DFT results

With HSE06 hybrid DFT, we obtain for ScHfN2 in P4/mmm a density of states N(E) averaged over approximately EF ± 0.4 eV of 0.186 states/eV per atom.
With DFT (PBEsol), we obtain for the point defect Co_Ni in GaLaNi2 in No. 166 (1 in 16) a density of states N(E) averaged over approximately EF ± 0.4 eV of 0.712 states/eV per atom.
With r²SCAN+SOC, we obtain for Nb2MnAu9 in P4/mmm a density of states N(E) averaged over approximately EF ± 0.4 eV of 1.066 states/eV per atom, a maximum atom-resolved spin moment of 4.339 μB and a magnitude of the largest atomic orbital magnetic moment of 0.019 μB.
Calculations on the point defect Bi_Sb (5-fold site) in AgLa2Pd4Sb3 in No. 21 (1 in 9) with DFT (PBEsol) yield a density of states N(E) averaged over approximately EF ± 0.4 eV of 0.434 states/eV per atom.
Calculations on the point defect Al_i^0 in L12 Al3Pu (32-atom cell) with DFT-LDA yield a density of states N(E) averaged over approximately EF ± 0.4 eV of 1.213 states/eV per atom, a total spin moment ms of the cell of 0.000 μB and a maximum atom-resolved spin moment of 4.771 μB.
With r2SCAN meta-GGA, we obtain for the point defect Pt_V^0 in a sheet of PtTe6V2 (27-atom cell) a density of states N(E) averaged over approximately EF ± 0.4 eV of 0.336 states/eV per atom, a spin polarization near EF of 33.76 % and a maximum atom-resolved spin moment of 1.836 μB.
With DFT (PBEsol), we obtain for AgAlTe2 in Pmn21 a density of states N(E) averaged over approximately EF ± 0.4 eV of 0.066 states/eV per atom.
Calculations on HfZr3Ti3Ga in P3m1 with DFT (PBEsol) yield a density of states N(E) averaged over approximately EF ± 0.4 eV of 1.068 states/eV per atom.